DFT results

According to PBEsol, CrLu2O6 (I-42m) (at the lattice parameters of Lu2MoO6) has a lowest q = 0 optical phonon frequency ν_opt (minus sign if imaginary) of 75.34 cm^-1.
According to r2SCAN and r2SCAN+rVV10, KIn(C2O4)2·4H2O (I41/a) has an optical permittivity ε_opt of 2.43, a lattice contribution to the permittivity ε_latt of 2.88, an optical refractive index of 1.56, a birefringence Δn of 0.002, a sub-bandgap reflectance of 0.048 and an electronic polarizability volume of 20.5 Å³ per formula unit.
According to r2SCAN, a neutral Au vacancy defect (Vac_Au) (14-fold site) in Au4Ti3 (I4/mmm) (35-atom simulation cell) has an average outward displacement of the defect's nearest neighbors of -0.059 Å and a maximum displacement of a host atom from its unrelaxed position of 0.171 Å.
At the PBEsol level, SrNiTeO6 (P312) (+2.4% biaxial strain in the (0001) plane) shows a lowest q = 0 optical phonon frequency ν_opt (minus sign if imaginary) of 121.7 cm^-1.
At the r2SCAN level, orthorhombic YF3 (Pnma) shows an electron polaron coupling constant α of 8.71 and an effective LO phonon energy ħω_LO of 56 meV.
According to HSE06 + spin-orbit coupling, conduction electrons in AgLaF4 (P4/mmm) has a Seebeck coefficient at 900 K and a carrier concentration of 1e+18 cm⁻³ of -563 uV/K, a Seebeck coefficient at 900 K and a carrier concentration of 1e+19 cm⁻³ of -366 uV/K and a Seebeck coefficient at 900 K and a carrier concentration of 1e+20 cm⁻³ of -180 uV/K.
At the r2SCAN level, AuBiO2 (P63/mmc) shows an electron mass m* in the basal (ab) plane of 0.47 m0 and an electron effective mass along c of 0.45 m0.
According to r2SCAN+rVV10, HfScSb (P4/nmm) has a spectral bandwidth of optical hyperbolicity of 0.00 eV, a chroma √(a*² + b*²) of 3, a lightness in CIE L*a*b* colour space of 71, a CIELAB a* of -2, a b* of 2 and a lowest principal plasma energy of 2.07 eV.
According to r2SCAN+rVV10, Cmcm CaTi2O4(001) on Fm-3m LiBr(110) (remark: this method failed a lab check: work of separation) has an ideal work of separation of 0.664 J/m^2.
At the r2SCAN + spin-orbit coupling level, hole carriers in As2Se2S (C2/m) (remark: The undoped crystal's own electrons and holes change the coefficient by 10 μV/K or more up to 10¹⁸ per cm³ at 600 K and up to 10¹⁹ at 900 K, and the second set's often at heavier doping and lower temperature too. Those values, of which some even have their sign reversed, hang on the gap, and on giving electrons and holes the same relaxation time. r2SCAN usually makes a gap too narrow. HSE06 gives these bands a gap of 1.08 eV) shows a Seebeck coefficient at 300 K and a carrier concentration of 1e+18 cm⁻³ of 535 uV/K, a Seebeck coefficient at 300 K and a carrier concentration of 1e+19 cm⁻³ of 341 uV/K, a Seebeck coefficient at 300 K and a carrier concentration of 1e+20 cm⁻³ of 174 uV/K and a Seebeck coefficient at 300 K and a carrier concentration of 1e+21 cm⁻³ of 58 uV/K.
At the r2SCAN level, Al3SmPb2O8 (Pn-3m) (remark: without LO-TO splitting) shows an ω_max(Γ) of 985 cm^-1.
At the r2SCAN level, the (101) surface of TbMgNi (Cmcm) (no spin) shows a vacuum work function of 3.6 eV.